{"compound": "PtRh3 (100) surface", "space_group": "I4/mmm", "system": "3.8 Å thick layer", "method": "HSE06", "work function [eV]": 5.38}
{"compound": "Sn4AuPt (101) surface", "space_group": "P4/mmm", "system": "15.2 Å thick layer", "method": "AM05", "work function [eV]": 3.94}
{"compound": "NiBaGe", "system": "(001) slab, roughly 8 angstroms thick, using the ordered phase's crystallographic axes", "method": "LDA", "work function [eV]": 4.25}
{"compound": "Cr3Al2Ge", "space_group": "P-3m1", "system": "(01-11) surface", "method": "r2SCAN", "work function [eV]": 4.19}